First-principles data

Formula	Symmetry	Case	Method	Result
R-3m Bi2Se3(0001) on P21 Te2O5(001)	-	-	r2SCAN+rVV10 with HSE06 band edges	valence band offset ΔEv (positive if lower in Te2O5) 2.33 eV; conduction band offset ΔEc (positive if lower in Te2O5) -0.782 eV
marcasite-type OsSb2	-	-	r2SCAN meta-GGA	cohesive energy 4.42 eV per atom
Ga0.9Sc0.1TaO4	P2/c	randomly substituted solid solution	r2SCAN meta-GGA	average volume per atom 10.7 Å^3/atom
YAg3S3	R-3	n-type carriers	r2SCAN+SOC	(PF/τ)_max (300 K, abs(S) ≥ 100 μV/K) 2.9 ×10¹⁰ W/(m K² s)